With DFT (r2SCAN), we obtain for AcAlCu2 [R-3m, no. 166] an absorption cross section per unit volume of a small sphere in water from 400 to 700 nm of 24 μm²/μm³ and an absorption cross section per unit volume of a small sphere in water from 700 to 1350 nm of 4.9 μm²/μm³.
With DFT (r2SCAN), we obtain for Y2AlGe2 [P4/mbm] an absorption cross section per unit volume of a small sphere in water from 400 to 700 nm of 11 μm²/μm³ and an absorption cross section per unit volume of a small sphere in water from 700 to 1350 nm of 4.5 μm²/μm³.